{"compound": "Al4ScYN6", "space_group": "No. 6", "method": "PET-MAD-S 1.6 (machine-learned potential)", "unit cell volume (Z = 1) [Å³]": 126.0, "volume per atom [Å³]": 10.50}
{"compound": "LaPt5", "space_group": "P6/mmm", "method": "r²SCAN-L", "unit cell volume (6 atoms) [Å³]": 114.3}